KRh3Te3 in #157 / r2SCAN+rVV10 / unit-cell volume: 359.9 Å³ / number of formula units Z: 2 / volume per atom: 25.71 Å³
NbMoAgAl5 in #25 / BEEF-vdW / cell volume: 127.7 Å³ / number of formula units Z: 1
RhReAs2Te2 in #4 / r2SCAN+rVV10 / volume of the unit cell: 243.1 Å³ / number of formula units Z: 2
B19 TiPd in Pmma / MACE-MPA-0 (machine-learned potential) / unit cell volume: 62.35 Å³ / number of formula units Z: 2
Na2TiF6 in P-62m / r²SCAN / unit cell volume: 93.14 Å³ / number of formula units Z: 1 / volume per atom: 10.35 Å³
Hf3ZrO8 in #4 / SevenNet-l3i5 (machine-learned potential) / volume of the unit cell (24 atoms): 284.0 Å³
rocksalt AlN / r²SCAN / unit-cell volume: 65.84 Å³ / number of atoms in the cell: 8 / volume per atom: 8.230 Å³
VNbRh6 in #123 / HSE / conventional cell volume: 109.8 Å³ / number of formula units Z: 1
CmCrGe3 in P63/mmc / r²SCAN / unit cell volume: 187.9 Å³ / number of atoms in the cell: 10
In2Tl2Al3Sb7 in #160 / SevenNet-0 (machine-learned potential) / unit cell volume (hexagonal axes): 1445 Å³ / number of formula units Z: 3
Ti2Ru in #69 / MACE-MPA-0 (machine-learned potential) / unit cell volume (12 atoms): 182.0 Å³
BaHgCrF4 in Cccm / r2SCAN+U / unit cell volume (Z = 4): 563.9 Å³
LaOSe in #14 / r²SCAN / cell volume (12 atoms): 263.5 Å³ / volume per atom: 21.96 Å³
Fe2PtPd in #47 / PET-OMat-S (machine-learned potential) / volume of the conventional unit cell (4 atoms): 52.40 Å³
PbSe in #160 / PET-MAD-S 1.6 (machine-learned potential) / conventional cell volume (hexagonal axes): 1235 Å³ / number of formula units Z: 18
W3Mo3Al2C4 in #156 / GGA-PBEsol / volume of the conventional unit cell: 146.8 Å³ / number of atoms in the cell: 12